At the r2SCAN+rVV10 level, triclinic C₉H₁₆ClCuNO₈ in P1̄ shows a formation energy per atom of -0.62 eV/atom.